Calculated properties

According to HSE06 with spin–orbit coupling, electrons in inverse spinel MgGa2O4 [Imma, No. 74] has a maximum S²σ/τ at 300 K of 2.2 ×10¹⁰ W/(m K² s), a maximum S²σ/τ at 600 K of 6.2 ×10¹⁰ W/(m K² s) and a maximum S²σ/τ at 900 K of 11 ×10¹⁰ W/(m K² s). At the HSE06 with spin–orbit coupling level, holes in MgTeO3 [Pnma] shows a maximum S²σ/τ at 300 K of 13 ×10¹⁰ W/(m K² s), a maximum S²σ/τ at 600 K of 28 ×10¹⁰ W/(m K² s) and a maximum S²σ/τ at 900 K of 37 ×10¹⁰ W/(m K² s). According to HSE06 with spin–orbit coupling, holes in CaSn2O4 [Imma] has a maximum S²σ/τ at 300 K of 9.1 ×10¹⁰ W/(m K² s), a maximum S²σ/τ at 600 K of 25 ×10¹⁰ W/(m K² s) and a maximum S²σ/τ at 900 K of 39 ×10¹⁰ W/(m K² s). According to r2SCAN with spin–orbit coupling, electrons in Cd2SeS [I-42d] has a maximum S²σ/τ at 300 K of 1.4 ×10¹⁰ W/(m K² s), a maximum S²σ/τ at 600 K of 3.8 ×10¹⁰ W/(m K² s) and a maximum S²σ/τ at 900 K of 6.9 ×10¹⁰ W/(m K² s).